We ran r²SCAN+U on orthorhombic UMoO5 (space group Pcca) (calculated at 600 K) and found that its lattice thermal conductivity within one 100 nm grain (a) is 2.9 W/(m K), its lattice thermal conductivity within one 100 nm grain (b) is 4.3 W/(m K) and its lattice thermal conductivity within one 100 nm grain (c) is 2.1 W/(m K).
We ran r²SCAN+rVV10 on PtTe2 on BiI3 (remark: unreliable, as it has next to no gap) and found that its binding energy is 11.6 meV/Å², its spacing is 3.76 Å and its interface dipole is 0.0378 eV.
When an isolated sheet of TiSn$_{4}$S$_{5}$Se$_{5}$ (space group No. 8) (2 monolayers) is calculated with PET-OMAD-S+D3(BJ) (machine-learned potential), the cleavage energy is 0.61 J/m².
When GaAl$_{4}$N$_{2}$Sb$_{3}$ (space group No. 119) is calculated with vdW-DF2 (remark: doubtful: it includes the strain energy of another functional's geometry), the formation energy is -0.21 eV per atom.
When the magnesium vacancy (V$_\text{Mg}$) in MgZn$_{2}$S$_{3}$ (space group No. 44) (under the most favorable growth conditions for the defect) is calculated with r²SCAN with HSE06 band edges, the formation energy with Fermi level in mid gap is 1.46 eV.
When AgCo$_{2}$BO$_{4}$ (space group No. 121) is calculated with PBEsol+SOC (remark: not the ground state), the largest spin moment on one atom is 2.484 μB and the largest orbital moment on one atom, in size is 0.129 μB.
When TlInSnCl6 (space group P312) is calculated with r²SCAN+rVV10, the mean electron effective mass is 0.97 electron masses.
We ran r2SCAN on Ta$_{2}$CoNi$_{6}$ (space group No. 12) and found that its sizes of spin moments (with spin-orbit coupling, Co) is 0.83 μB.
We ran HSE06 on RuOF$_{2}$ (space group No. 4) and found that its calculated band gap is 1.68 eV.
We ran HSE06 on the (010) surface plane of Sr$_{2}$ZrTe$_{4}$ (space group No. 55) (Sr termination above Te, from the bulk band edges) and found that its surface ionization energy is 4.90 eV.
We ran r2SCAN on BaNiAl$_{9}$ (space group No. 194) and found that its interband ε2 (0.5 eV) is 73, its interband ε2 (0.75 eV) is 75, its interband ε2 (1 eV) is 56, its interband ε2 (1.25 eV) is 58, its interband ε2 (1.5 eV) is 45 and its interband ε2 (2 eV) is 35.
We ran r²SCAN+rVV10 on BaAgTaS$_{4}$ (space group No. 11) and found that its electron density of states mass is 3.5 m_e, its effective density of conduction states at 300 K is 1.6e+20 per cm³, its distance to the next conduction band is 0.03 eV, its hole mass is 1.7 m_e, its hole density of states mass is 2.7 m_e and its effective density of valence states at 300 K is 1.1e+20 per cm³.